At the GGA-PBEsol level, Mg2Pd3Sn3 (P63/mcm) shows a cell volume V (16 atoms) of 307.5 Å³ and a volume per atom of 19.22 Å³.
At the r2SCAN+rVV10 level, Al3SbTe3 (R3m) shows a volume of the unit cell (hexagonal axes, Z = 3) of 640.9 Å³.